Computed values

Hf3N [No. 182] | r2SCAN meta-GGA | real part of the dielectric function at 633 nm: 1.4 | optical dielectric constant (imaginary part, 633 nm): 16
Hf4GeSb7 [No. 6] | r2SCAN meta-GGA | ρ × λ (worst axis): 119 ×10⁻¹⁶ Ω m²
MgCdZn3S5 [No. 160] | r2SCAN meta-GGA | atomic volume: 21.3 Å³ per atom
Y3ScAg4 [No. 229] | DFT-LDA | near-Fermi-level density of states (DOS, window half-width ≈ 0.4 eV): 0.891 states/eV per atom